Computed values

F6Hg2InNb (R-3m)
functional: r2SCAN+rVV10
mass per unit volume: 6.45 g cm⁻³
cohesive energy: 4.01 eV atom⁻¹

L12 LuAl3 (Pm-3m)
functional: PBEsol
C44: 72.09 GPa
isotropic Poisson ratio (VRH): 0.181
vL (polycrystal): 5.489 km s⁻¹
transverse acoustic velocity vT in polycrystalline form: 3.426 km s⁻¹
elastic Debye temperature θD: 429.8 K

HfTiRe (I4mm)
functional: r2SCAN
total magnetic moment per atom: 0.39 μ_B/atom

MoO5Re (Amm2)
functional: r2SCAN
heat of formation: -1.84 eV atom⁻¹